Calculated properties

| Compound | Symmetry | Method | Result |
|---|---|---|---|
| NbO5V(101) slab | Pnma | band alignment in G0W0 (on r²SCAN's bands) | surface G0W0 ionization potential 9.61 eV; electron affinity χ of the lowest-energy surface from G_0W_0 5.55 eV |
| F6GaTl(01-12) slab | R-3 | band alignment in G0W0 (on r²SCAN's bands) | surface G0W0 ionization potential 12.84 eV; surface G0W0 electron affinity 6.32 eV |